| Formula | Space group | System | Theory | Remark | Result |
|---|---|---|---|---|---|
| Sr3Sc2O6 | I4/mmm | Zr_Sc | DD-RSH-CAM | further charges may be stable | (0/+) charge transition level above the VBM 4.61 eV; (0/+) charge transition level below the CBM 0.90 eV |
| defect chalcopyrite mercury thiogallate | - | - | r²SCAN | - | electron Fröhlich coupling constant α 0.84; Fröhlich polaron binding energy for electrons 22.8 meV; effective mass of the large electron polaron 0.246 m0; hole Fröhlich coupling constant α 1.69; binding energy of the large hole polaron 46.4 meV |
| K2MgMo2O8·2H2O | P-1 | temp. 300 K | r²SCAN | - | 50% quantile of the κL-weighted phonon frequency distribution 47 cm^-1; 90% quantile of the κL-weighted phonon frequency distribution 134 cm^-1 |
| Ta2MoOs | Fm-3m | (110) surface | r²SCAN | - | E_vac − EF 4.72 eV |
| C18H16N2PtS2 | Cc | - | r2SCAN+rVV10 | - | N 2p orbital occupancy per atom 3.3; occupied N 2p band center relative to the valence band maximum -6.11 eV; H 1s orbital occupancy per atom 0.7; occupied H 1s band center relative to the valence band maximum -6.15 eV; Pt 5d orbital occupancy per atom 8.6; occupied Pt 5d band center relative to the valence band maximum -1.89 eV |
| magnesium hafnate (MgHfO3) | R-3 | temp. 300 K | r²SCAN | - | 50% quantile of the κL-weighted phonon frequency distribution 57 cm^-1; 90% quantile of the κL-weighted phonon frequency distribution 174 cm^-1 |
| V10Mn | C2/m | (001) surface plane, 9.7 Å thick film | r²SCAN | - | E_vac − EF 3.92 eV |
| Y6As2Te3Se | C2/m | - | r2SCAN+rVV10 | - | stiffness matrix element C11 170 GPa; stiffness matrix element C12 22.3 GPa; stiffness matrix element C13 31.1 GPa; stiffness matrix element C22 134 GPa; stiffness matrix element C23 67.8 GPa; stiffness matrix element C33 124 GPa |
| Mg8IrSn2 | Immm | - | r²SCAN | - | atomic volume 21.1 Å^3/atom |
| RbPbNbS4 | P21/m | - | r2SCAN+rVV10 | - | average Bader volume of Rb 28.5 Å³; average Bader volume of Pb 24.6 Å³; average Bader volume of Nb 14.0 Å³; average Bader volume of S 34.0 Å³ |
| ThOI | R-3m | - | r2SCAN+rVV10 | - | thorium electric field gradient (Vzz) 11.7 ×10²¹ V/m²; thorium electric field gradient (EFG) asymmetry parameter 0.00; abs(CQ) for Th 876 MHz; position of the highest-frequency peak in the thorium NQR spectrum 263 MHz; oxygen electric field gradient (Vzz) 0.41 ×10²¹ V/m²; oxygen electric field gradient (EFG) asymmetry parameter 0.00 |
| WMo3Te4S4 | P-6m2 | temp. 300 K | r2SCAN+rVV10 | - | median mean free path of heat carriers 170 nm; median velocity of the phonons responsible for heat conduction 2.7 km s⁻¹; median phonon lifetime (heat-carrying modes) 45 ps |